Computed values

Formula, Symmetry, Method, Imaginary part of the dielectric constant due to interband transitions at 3 eV, Imaginary part of the dielectric constant due to interband transitions at 5 eV
RhPt3, Pm-3m, DFT-r2SCAN, 12, 4.3